formula, symmetry, functional, remark, configurational energy (I-42m ordering taken as zero) [meV atom⁻¹]
orthorhombic Rb2CsNbO4, Ama2, DFT-HSE06, doubtful: it includes the strain energy of another functional's geometry, 18.24
ZnIn2SnSb4, Pmm2, PBEsol+D3(BJ), doubtful: it includes the strain energy of another functional's geometry, 17.32